First-principles data

crystal & symmetry & theory & result \\
\hline
Y3Ga2Al7 & Cmmm & r²SCAN & free-carrier plasma frequency 3.74 eV; Fermi-surface rms average of v_F 5.97 ×10⁵ m/s; ρ_0 × λ 22.2 ×10⁻¹⁶ Ω m²; minimum plasma frequency 2.97 eV; Drude plasma energy (maximum over directions) 4.25 eV; product of bulk resistivity and mean free path (ρ_0λ) along the optimal axis 17.6 ×10⁻¹⁶ Ω m² \\
PdMnAs₂ & Pmn2₁ & r²SCAN & free-carrier plasma frequency 4.80 eV; Fermi-surface rms average of v_F 5.86 ×10⁵ m/s; ρ_0 × λ 13.7 ×10⁻¹⁶ Ω m²; minimum plasma frequency 4.73 eV; Drude plasma energy (maximum over directions) 4.86 eV; product of bulk resistivity and mean free path (ρ_0λ) along the optimal axis 13.3 ×10⁻¹⁶ Ω m² \\
Au₈Pd₃Mn₄ & P4/mmm & r²SCAN & free-carrier plasma frequency 5.36 eV; Fermi-surface rms average of v_F 7.73 ×10⁵ m/s; ρ_0 × λ 15.0 ×10⁻¹⁶ Ω m²; minimum plasma frequency 5.23 eV; Drude plasma energy (maximum over directions) 5.42 eV; product of bulk resistivity and mean free path (ρ_0λ) along the optimal axis 13.9 ×10⁻¹⁶ Ω m² \\
Cu₄Mg₂Ca & I4/mmm & r²SCAN & free-carrier plasma frequency 5.68 eV; Fermi-surface rms average of v_F 7.55 ×10⁵ m/s; ρ_0 × λ 12.6 ×10⁻¹⁶ Ω m²; minimum plasma frequency 5.28 eV; Drude plasma energy (maximum over directions) 5.86 eV; product of bulk resistivity and mean free path (ρ_0λ) along the optimal axis 11.8 ×10⁻¹⁶ Ω m² \\
ZnIrRhNb & F4̄3m & r²SCAN & free-carrier plasma frequency 3.44 eV; Fermi-surface rms average of v_F 3.25 ×10⁵ m/s; ρ_0 × λ 15.0 ×10⁻¹⁶ Ω m²; charge-current spin polarization P_j 46 % \\
NpDyPo₄ & Imm2 & r²SCAN+rVV10 & free-carrier plasma frequency 3.18 eV; Fermi-surface rms average of v_F 5.65 ×10⁵ m/s; ρ_0 × λ 35.8 ×10⁻¹⁶ Ω m²; minimum plasma frequency 1.22 eV; Drude plasma energy (maximum over directions) 5.01 eV; product of bulk resistivity and mean free path (ρ_0λ) along the optimal axis 19.2 ×10⁻¹⁶ Ω m² \\
CrSeS & R3m & r²SCAN+rVV10 & free-carrier plasma frequency 3.27 eV; Fermi-surface rms average of v_F 3.91 ×10⁵ m/s; ρ_0 × λ 19.1 ×10⁻¹⁶ Ω m²; minimum plasma frequency 1.80 eV; Drude plasma energy (maximum over directions) 3.79 eV; product of bulk resistivity and mean free path (ρ_0λ) along the optimal axis 14.2 ×10⁻¹⁶ Ω m² \\
Al₃CuMn₂ & Cmmm & r²SCAN & free-carrier plasma frequency 2.84 eV; Fermi-surface rms average of v_F 3.72 ×10⁵ m/s; ρ_0 × λ 23.5 ×10⁻¹⁶ Ω m²; minimum plasma frequency 2.14 eV; Drude plasma energy (maximum over directions) 3.65 eV; product of bulk resistivity and mean free path (ρ_0λ) along the optimal axis 14.2 ×10⁻¹⁶ Ω m² \\
Ag₂MgY₃ & P4/mmm & r²SCAN & free-carrier plasma frequency 3.84 eV; Fermi-surface rms average of v_F 4.23 ×10⁵ m/s; ρ_0 × λ 15.0 ×10⁻¹⁶ Ω m²; minimum plasma frequency 3.58 eV; Drude plasma energy (maximum over directions) 3.96 eV; product of bulk resistivity and mean free path (ρ_0λ) along the optimal axis 14.6 ×10⁻¹⁶ Ω m² \\
δ-SnAu & - & r²SCAN & free-carrier plasma frequency 7.35 eV; Fermi-surface rms average of v_F 12.1 ×10⁵ m/s; ρ_0 × λ 11.3 ×10⁻¹⁶ Ω m²; minimum plasma frequency 6.72 eV; Drude plasma energy (maximum over directions) 7.65 eV; product of bulk resistivity and mean free path (ρ_0λ) along the optimal axis 10.5 ×10⁻¹⁶ Ω m² \\
AlPd₁₂Zr₃ & P4/mmm & r²SCAN & free-carrier plasma frequency 2.51 eV; Fermi-surface rms average of v_F 5.57 ×10⁵ m/s; ρ_0 × λ 46.2 ×10⁻¹⁶ Ω m²; minimum plasma frequency 1.68 eV; Drude plasma energy (maximum over directions) 2.84 eV; product of bulk resistivity and mean free path (ρ_0λ) along the optimal axis 36.2 ×10⁻¹⁶ Ω m² \\
Sc₃O₂Se₂ & C2/m & r²SCAN & free-carrier plasma frequency 2.30 eV; Fermi-surface rms average of v_F 2.60 ×10⁵ m/s; ρ_0 × λ 26.0 ×10⁻¹⁶ Ω m²; minimum plasma frequency 1.45 eV; Drude plasma energy (maximum over directions) 2.94 eV; product of bulk resistivity and mean free path (ρ_0λ) along the optimal axis 16.9 ×10⁻¹⁶ Ω m² \\
Zn₈Au₃ & C2/m & r²SCAN & free-carrier plasma frequency 6.90 eV; Fermi-surface rms average of v_F 12.7 ×10⁵ m/s; ρ_0 × λ 13.8 ×10⁻¹⁶ Ω m²; minimum plasma frequency 5.95 eV; Drude plasma energy (maximum over directions) 7.48 eV; product of bulk resistivity and mean free path (ρ_0λ) along the optimal axis 12.3 ×10⁻¹⁶ Ω m² \\
La4Pd3Ga & Pmm2 & r²SCAN & free-carrier plasma frequency 2.99 eV; Fermi-surface rms average of v_F 3.52 ×10⁵ m/s; ρ_0 × λ 21.1 ×10⁻¹⁶ Ω m²; minimum plasma frequency 2.07 eV; Drude plasma energy (maximum over directions) 3.39 eV; product of bulk resistivity and mean free path (ρ_0λ) along the optimal axis 16.9 ×10⁻¹⁶ Ω m² \\
cobalt monogermanide & P6/mmm & r²SCAN & free-carrier plasma frequency 5.13 eV; Fermi-surface rms average of v_F 6.49 ×10⁵ m/s; ρ_0 × λ 12.4 ×10⁻¹⁶ Ω m²; minimum plasma frequency 2.31 eV; Drude plasma energy (maximum over directions) 8.26 eV; product of bulk resistivity and mean free path (ρ_0λ) along the optimal axis 4.98 ×10⁻¹⁶ Ω m² \\
Tb₄SiBr₆ & Pbam & r²SCAN+rVV10 & free-carrier plasma frequency 1.89 eV; Fermi-surface rms average of v_F 3.97 ×10⁵ m/s; ρ_0 × λ 57.4 ×10⁻¹⁶ Ω m²; minimum plasma frequency 0.40 eV; Drude plasma energy (maximum over directions) 3.22 eV; product of bulk resistivity and mean free path (ρ_0λ) along the optimal axis 20.0 ×10⁻¹⁶ Ω m² \\
Ga₂Rh₅P & Pbam & r²SCAN & free-carrier plasma frequency 2.83 eV; Fermi-surface rms average of v_F 2.69 ×10⁵ m/s; ρ_0 × λ 17.9 ×10⁻¹⁶ Ω m²; minimum plasma frequency 2.29 eV; Drude plasma energy (maximum over directions) 3.32 eV; product of bulk resistivity and mean free path (ρ_0λ) along the optimal axis 13.8 ×10⁻¹⁶ Ω m² \\
Ca8AsP5 & I-4 & r²SCAN & free-carrier plasma frequency 1.92 eV; Fermi-surface rms average of v_F 2.01 ×10⁵ m/s; ρ_0 × λ 30.8 ×10⁻¹⁶ Ω m² \\
Sc₃Te₂Se₂ & C2/m & r²SCAN+rVV10 & free-carrier plasma frequency 2.85 eV; Fermi-surface rms average of v_F 4.41 ×10⁵ m/s; ρ_0 × λ 27.8 ×10⁻¹⁶ Ω m²; minimum plasma frequency 2.60 eV; Drude plasma energy (maximum over directions) 2.98 eV; product of bulk resistivity and mean free path (ρ_0λ) along the optimal axis 24.2 ×10⁻¹⁶ Ω m² \\
Al₃AuY & I4mm & r²SCAN & free-carrier plasma frequency 4.28 eV; Fermi-surface rms average of v_F 7.57 ×10⁵ m/s; ρ_0 × λ 21.8 ×10⁻¹⁶ Ω m²; minimum plasma frequency 3.53 eV; Drude plasma energy (maximum over directions) 4.61 eV; product of bulk resistivity and mean free path (ρ_0λ) along the optimal axis 20.1 ×10⁻¹⁶ Ω m² \\
Zn₆Ca₅Sr & Cmmm & r²SCAN & free-carrier plasma frequency 5.01 eV; Fermi-surface rms average of v_F 6.24 ×10⁵ m/s; ρ_0 × λ 13.3 ×10⁻¹⁶ Ω m²; minimum plasma frequency 4.52 eV; Drude plasma energy (maximum over directions) 5.46 eV; product of bulk resistivity and mean free path (ρ_0λ) along the optimal axis 11.6 ×10⁻¹⁶ Ω m² \\
Sc2GaGe2 & Immm & r²SCAN & free-carrier plasma frequency 4.50 eV; Fermi-surface rms average of v_F 5.69 ×10⁵ m/s; ρ_0 × λ 14.7 ×10⁻¹⁶ Ω m²; minimum plasma frequency 3.14 eV; Drude plasma energy (maximum over directions) 5.61 eV; product of bulk resistivity and mean free path (ρ_0λ) along the optimal axis 10.7 ×10⁻¹⁶ Ω m² \\
SnPtRh₆ & C2/m & r²SCAN & free-carrier plasma frequency 3.51 eV; Fermi-surface rms average of v_F 2.22 ×10⁵ m/s; ρ_0 × λ 10.1 ×10⁻¹⁶ Ω m²; minimum plasma frequency 3.35 eV; Drude plasma energy (maximum over directions) 3.67 eV; product of bulk resistivity and mean free path (ρ_0λ) along the optimal axis 9.45 ×10⁻¹⁶ Ω m² \\
SnCu₂Te₄ & I4̄2m & r²SCAN+rVV10 & free-carrier plasma frequency 3.55 eV; Fermi-surface rms average of v_F 4.99 ×10⁵ m/s; ρ_0 × λ 20.9 ×10⁻¹⁶ Ω m²; minimum plasma frequency 3.45 eV; Drude plasma energy (maximum over directions) 3.74 eV; product of bulk resistivity and mean free path (ρ_0λ) along the optimal axis 19.6 ×10⁻¹⁶ Ω m² \\